{"formula": "La4SnSe3", "sg": "#139", "xc": "PBEsol", "unit cell volume [Å³]": 464.7, "number of atoms in the cell": 16, "volume per atom [Å³]": 29.05}
{"formula": "hexagonal mercury(II) oxide", "xc": "rev-vdW-DF2", "remark": "doubtful", "unit cell volume [Å³]": 99.85, "number of formula units Z": 3}
{"formula": "Ba2SiS4", "sg": "P21/m", "xc": "PET-OMat-S (machine-learned potential)", "unit cell volume [Å³]": 394.5, "number of formula units Z": 2}
{"formula": "Ba10NiTi8NbO30", "sg": "#139", "xc": "r²SCAN+U", "unit cell volume [Å³]": 1296, "number of atoms in the cell": 100}
{"formula": "LaPdZnSi2", "sg": "I-4m2", "xc": "PBEsol", "unit cell volume (Z = 2) [Å³]": 177.0}
{"formula": "Hf2PdSb3", "sg": "#115", "xc": "LDA", "unit cell volume (Z = 1) [Å³]": 126.2}
{"formula": "Nb4VCo5", "sg": "#123", "xc": "SevenNet-l3i5 (machine-learned potential)", "unit cell volume [Å³]": 139.3, "number of formula units Z": 1, "volume per atom [Å³]": 13.93}
{"formula": "Sn2PbSi2", "sg": "#160", "xc": "r2SCAN", "unit cell volume (hexagonal axes) [Å³]": 900.8, "number of formula units Z": 6}
{"formula": "β-W-type Nb3In", "xc": "r2SCAN", "unit cell volume [Å³]": 149.3, "number of atoms in the cell": 8}
{"formula": "carobbiite (potassium fluoride)", "xc": "r2SCAN", "unit cell volume [Å³]": 151.4, "number of atoms in the cell": 8}
{"formula": "MnPt6Sb", "sg": "#225", "xc": "r2SCAN", "unit cell volume (32 atoms) [Å³]": 505.3}
{"formula": "γ-TaNO", "xc": "MACE-MPA-0 (machine-learned potential)", "unit cell volume [Å³]": 332.7, "number of atoms in the cell": 24}